Computed values

Compound, Symmetry, Functional, Remark, Result
CdAsP, Pna21, HSEsol, -, cell volume 294.5 Å³; number of formula units Z 4
Ta₂GeC, P6₃/mmc, OFR2, -, conventional cell volume (8 atoms) 112.5 Å³
Ga₂Cu₂TeSe₃, C2, r²SCAN, -, unit-cell volume 370.1 Å³; number of formula units Z 2; volume per atom 23.13 Å³
MnLa₂N₃, Immm, HSE, -, volume of the unit cell 182.2 Å³; number of atoms in the cell 12; volume per atom 15.18 Å³
SbTe, P63/mmc, PBE+D2, -, unit-cell volume 150.2 Å³; number of atoms in the cell 4
PbO, Fm-3m, WC, -, volume of the unit cell (Z = 4) 141.1 Å³
In2Al3As4Sb, Imm2, optB88-vdW, -, unit cell volume 549.6 Å³; number of formula units Z 2
NiCr2GeO6, R3, r²SCAN, -, "unit cell volume (hexagonal axes, Z = 3) 286.2 Å³; volume per atom 9.540 Å³"
Al₂ScRuO₆, R3, GGA-PBEsol, -, "cell volume (hexagonal axes, Z = 3) 292.2 Å³"
Ag₂BaBSe₄, I-42m, SevenNet-0 (machine-learned potential), -, conventional cell volume 400.8 Å³; number of formula units Z 2; volume per atom 25.05 Å³
Ta₂ScLaO₈, P2, MS1, -, volume of the conventional unit cell 155.4 Å³; number of formula units Z 1
TiPbLa₂O₆, R-3, MS0, -, unit cell volume (hexagonal axes) 451.4 Å³; number of atoms in the cell 30
ZnHg₃Te₄, Pc, r²SCAN, -, cell volume 539.2 Å³; number of formula units Z 2
PtCuKS₃, P6₃/mcm, r²SCAN, -, volume of the unit cell (24 atoms) 505.7 Å³
InSc₅N₆, P-3m1, r²SCAN, -, unit cell volume 139.0 Å³; number of formula units Z 1
GaBAs₂, P-4m2, optB88-vdW, -, volume of the conventional unit cell 75.02 Å³; number of atoms in the cell 4
Ni₃Pd₃PtFe, P-4m2, EAM (force field), -, volume of the unit cell 103.8 Å³; number of formula units Z 1; volume per atom 12.97 Å³
RuBaAsO₆, P312, r²SCAN, not the ground state, unit cell volume 129.0 Å³; number of atoms in the cell 9; volume per atom 14.34 Å³
Sn₂ZnCa₂, C2/m, r²SCAN, -, volume of the conventional unit cell (20 atoms) 528.8 Å³
ZnAuZrHf, P4mm, r²SCAN+SOC, -, unit cell volume 75.48 Å³; number of formula units Z 1
CuTbC₂, Amm2, r²SCAN, -, conventional cell volume 100.7 Å³; number of formula units Z 2
Al₄Au₃La, P4/mmm, r²SCAN, -, unit cell volume (Z = 1) 159.5 Å³; volume per atom 19.94 Å³
PtMgSi, F-43m, GGA-PBEsol, -, unit-cell volume (Z = 4) 207.2 Å³; volume per atom 17.27 Å³
Ga₃In₃Al₂N₈, P3m1, GGA-PBEsol, -, conventional cell volume 202.1 Å³; number of formula units Z 1